{"compound": "Li2AgAs", "space_group": "Cmcm, no. 63", "method": "MACE-MPA-0 (machine-learned potential)", "volume of the unit cell (16 atoms) [Å³]": 289.6}